Computed values

With r²SCAN+rVV10, we obtain for amorphous Hf62Zr38 oxide (remark: a learned potential made the glass) a mass density ρm of 7.87 g cm⁻³.
With r2SCAN meta-GGA, we obtain for In5Ba6 (#71) a crystallographic density Dx of 5.01 g cm⁻³.
Calculations on W2VNb (#225) with r2SCAN meta-GGA yield a crystallographic density Dx of 13.59 g cm⁻³, an average nearest-neighbor distance ⟨dNN⟩ of 2.728 Å, a cell parameter a of 6.300 Å and an average W-site bond length (8 nearest neighbors) of 2.728 Å.
Calculations on Al2Zn15Na2 (#166) with DFT (PBEsol) yield a crystallographic density Dx of 6.01 g cm⁻³ and a N(EF) of 0.31 per eV per atom.
Calculations on MoGaLi2O4 (#13) with r²SCAN+U yield a crystallographic density Dx of 5.39 g cm⁻³ and an E_compound − E_competing phases of 29 meV/atom.
Calculations on Hg2ZnSe3 (Cc) with r²SCAN+rVV10 yield a crystallographic density Dx of 7.33 g cm⁻³, an E_compound − E_competing phases of 23 meV/atom and an atomization energy per atom of 2.30 eV/atom.
Calculations on NaGeB3 (Amm2) with r²SCAN+rVV10 yield a crystallographic density Dx of 3.43 g cm⁻³, an E_compound − E_competing phases of -16 meV/atom and an atomization energy per atom of 4.94 eV/atom.
Calculations on MnCoB (Fmmm) with r2SCAN meta-GGA yield a crystallographic density Dx of 7.58 g cm⁻³, an E_compound − E_competing phases of 152 meV/atom, an atomization energy per atom of 4.94 eV/atom and a N(EF) of 0.35 per eV per atom.
With r²SCAN+rVV10, we obtain for amorphous Ge23S50Te27 (remark: a learned potential made the glass) a dens. of 3.672 g cm⁻³, a tensile modulus of 15.9 GPa, an average coordination number Z of 2.50, an average bond length of 2.361 Å and an energy of formation of -0.156 eV/atom.
Calculations on WNb3O5 (#38) with r2SCAN meta-GGA yield a crystallographic density Dx of 8.27 g cm⁻³, an E_compound − E_competing phases of 237 meV/atom, an atomization energy per atom of 6.74 eV/atom and a N(EF) of 0.24 per eV per atom.
With r2SCAN meta-GGA, we obtain for Mn3Pt (P63/mmc) a crystallographic density Dx of 10.27 g cm⁻³, an E_compound − E_competing phases of 24 meV/atom, an atomization energy per atom of 4.30 eV/atom and a N(EF) of 0.48 per eV per atom.
With DFT (PBEsol), we obtain for VSrF6 (#166) (AFM, alternating (0001) planes) a crystallographic density Dx of 4.148 g cm⁻³ and an average nearest-neighbor distance ⟨dNN⟩ of 1.948 Å.
With r2SCAN meta-GGA, we obtain for SnNbTiC (#187) a crystallographic density Dx of 7.381 g cm⁻³, an average nearest-neighbor distance ⟨dNN⟩ of 2.361 Å, a cell parameter a of 3.176 Å, a lattice parameter c of 13.98 Å and an average Sn-site bond length (12 nearest neighbors) of 3.071 Å.
With r2SCAN meta-GGA, we obtain for InNi4La2Ge3 (#115) a crystallographic density Dx of 7.87 g cm⁻³.
With r²SCAN+rVV10, we obtain for a-SiAlZrOxNy (Si:Al:Zr = 56:22:22, O:N = 78:22) (remark: a learned potential made the glass) a mass density ρm of 3.39 g cm⁻³.
With r2SCAN meta-GGA, we obtain for Zn2FeHf (#156) a crystallographic density Dx of 10.07 g cm⁻³, an E_compound − E_competing phases of 63 meV/atom, an atomization energy per atom of 3.66 eV/atom and a N(EF) of 0.52 per eV per atom.
Calculations on InAlCo2 (#164) with r2SCAN meta-GGA yield a crystallographic density Dx of 8.122 g cm⁻³, an average nearest-neighbor distance ⟨dNN⟩ of 2.468 Å, a cell parameter a of 4.196 Å, a lattice parameter c of 10.45 Å and an average Co-site bond length (14 nearest neighbors) of 2.757 Å.
Calculations on Sr7CdMn4Sb4O24 (P1) with HSE06 hybrid DFT yield a crystallographic density Dx of 6.11 g cm⁻³ and an E_compound − E_competing phases of 24 meV/atom.
With r²SCAN+rVV10, we obtain for amorphous Ti65Nb35 oxide (remark: a learned potential made the glass) a dens. of 4.165 g cm⁻³, a tensile modulus of 99.487 GPa, an avg. CN of cations of 5.640, an average bond length of 1.950 Å and an energy of formation of -3.114 eV/atom.
Calculations on Heusler SnMnCo2 with r²SCAN+rVV10 yield a crystallographic density Dx of 9.28 g cm⁻³, an E_compound − E_competing phases of -42 meV/atom, an atomization energy per atom of 4.36 eV/atom and a N(EF) of 0.37 per eV per atom.
Calculations on InScN2 (#33) with r2SCAN meta-GGA yield a crystallographic density Dx of 5.22 g cm⁻³, an E_compound − E_competing phases of 150 meV/atom and an atomization energy per atom of 4.99 eV/atom.
With r²SCAN+rVV10, we obtain for BaAsF (P21/m) a crystallographic density Dx of 4.93 g cm⁻³, an E_compound − E_competing phases of 100 meV/atom and an atomization energy per atom of 4.58 eV/atom.
With r2SCAN meta-GGA, we obtain for Ga6CrTi11 (#189) a crystallographic density Dx of 5.77 g cm⁻³, an E_compound − E_competing phases of 28 meV/atom, an atomization energy per atom of 4.43 eV/atom and a N(EF) of 0.53 per eV per atom.
Calculations on Sn7Co2La3 (#65) with r2SCAN meta-GGA yield a crystallographic density Dx of 7.64 g cm⁻³, an E_compound − E_competing phases of 4 meV/atom, an atomization energy per atom of 4.22 eV/atom and a N(EF) of 0.60 per eV per atom.